Q: What does DFT (PBEsol) give for In3GaSb4 (P-43m)?
A: The unit cell volume is 263.9 Å³ and the number of formula units Z is 1.

Task: estimate the r2SCAN meta-GGA result for Ca2Ni4ZnGe3 (P-4m2).
Answer: cell volume 160.9 Å³, number of atoms in the cell 10 and volume per atom 16.09 Å³

Q: What does r2SCAN meta-GGA give for Sr2Pd3ZnGe4 (P-4m2)?
A: The unit-cell volume is 198.3 Å³ and the number of atoms in the cell is 10.

Q: What does r²SCAN+D3(BJ) give for FeCl4 (I-42m)?
A: The unit cell volume is 257.5 Å³ and the number of formula units Z is 2.

Q: What does PBE+D3(BJ) give for TaSe2 (P63/mmc)?
A: The volume of the unit cell is 128.9 Å³ and the number of atoms in the cell is 6.

Q: What does r2SCAN meta-GGA give for MgCO3 (Pnma)?
A: The cell volume is 191.8 Å³ and the number of atoms in the cell is 20.

Q: What does r²SCAN+U give for LiNiMn2F7 (P-1)?
A: The unit cell volume is 261.1 Å³ and the number of atoms in the cell is 22.

Task: estimate the PBE+D3 result for zabuyelite (Li2CO3) (C2/c).
Answer: conventional cell volume 231.4 Å³ and number of formula units Z 4

Task: estimate the r2SCAN meta-GGA result for Cs3PrN2 (Cmcm).
Answer: unit-cell volume (Z = 8) 2966 Å³

Q: What does r²SCAN+rVV10 give for C7H5NO5 (P-1)?
A: The unit-cell volume is 338.8 Å³ and the number of formula units Z is 2.

Q: What does PET-OMat-S (machine-learned potential) give for Co5AgCu (I4mm)?
A: The unit cell volume is 168.5 Å³, the number of formula units Z is 2 and the volume per atom is 12.04 Å³.

Task: estimate the r2SCAN meta-GGA result for RuRhPtAl (F-43m).
Answer: cell volume 229.6 Å³, number of atoms in the cell 16 and volume per atom 14.35 Å³

Q: What does DFT (PBEsol) give for K2IBr3 (C2/m) (remark: doubtful)?
A: The unit cell volume is 491.8 Å³ and the number of formula units Z is 2.

Task: estimate the GFN1-xTB (tight binding) result for NbMoS4 (P-6m2).
Answer: volume of the unit cell (6 atoms) 102.2 Å³

Task: estimate the r2SCAN meta-GGA result for PdHfO4 (Imma).
Answer: cell volume V (Z = 4) 272.9 Å³

Q: What does TM give for sulvanite-type Cu3VTe4?
A: The unit-cell volume is 194.2 Å³, the number of atoms in the cell is 8 and the volume per atom is 24.27 Å³.

Q: What does r²SCAN+rVV10 give for LiSnP (R-3m)?
A: The cell volume (hexagonal axes, 18 atoms) is 367.6 Å³.

Q: What does r2SCAN meta-GGA give for FeCo6Ga5 (Cmmm)?
A: The volume of the unit cell is 279.4 Å³, the number of atoms in the cell is 24 and the volume per atom is 11.64 Å³.

Task: estimate the DFT (PBEsol) result for BeAg2GeTe3S (P1).
Answer: unit cell volume (8 atoms) 203.3 Å³

Q: What does DFT (PBEsol) give for Mo3Co2NiSi3 (P3m1)?
A: The unit cell volume is 125.8 Å³, the number of formula units Z is 1 and the volume per atom is 13.98 Å³.

Q: What does DFT (PBEsol) give for HfNbCN (I41md)?
A: The unit cell volume is 180.7 Å³ and the number of atoms in the cell is 16.

Q: What does r2SCAN meta-GGA give for CaPtP (Pmc21)?
A: The cell volume V (Z = 4) is 236.8 Å³.

Task: estimate the HSE03 result for AuSi4 (Ccce).
Answer: cell volume 322.4 Å³, number of atoms in the cell 20 and volume per atom 16.12 Å³

Task: estimate the MACE-MPA-0 (machine-learned potential) result for V3Si2Ge4 (C2).
Answer: cell volume (Z = 2) 250.6 Å³

Q: What does r2SCAN meta-GGA give for BaAgAl3 (I4mm)?
A: The volume of the conventional unit cell (Z = 2) is 235.0 Å³.

Task: estimate the DFT (PBEsol) result for NaAgC2 (P4/mmm).
Answer: conventional cell volume 72.77 Å³, number of formula units Z 1 and volume per atom 18.19 Å³

Q: What does DFT (PBEsol) give for Ti2Si3 (P-4c2)?
A: The unit cell volume is 326.9 Å³ and the number of formula units Z is 4.

Task: estimate the r2SCAN meta-GGA result for Pd2ScHg (Fm-3m).
Answer: cell volume (16 atoms) 279.7 Å³

Q: What does DFT (PBEsol) give for InSbO4 (I-4) (remark: doubtful: it relaxed to a cell whose proportions differ from the given one's by over 8%)?
A: The cell volume V is 263.3 Å³, the number of formula units Z is 2 and the volume per atom is 21.94 Å³.

Task: estimate the r2SCAN meta-GGA result for Li6US6 (R-3m).
Answer: unit cell volume (hexagonal axes, Z = 3) 848.2 Å³

Q: What does r2SCAN meta-GGA give for Li2MgCl2Br2 (Cmmm)?
A: The unit cell volume (Z = 2) is 301.7 Å³ and the volume per atom is 21.55 Å³.

Q: What does r2SCAN meta-GGA give for TlLaF6 (Pmn21)?
A: The volume of the conventional unit cell (Z = 2) is 216.6 Å³.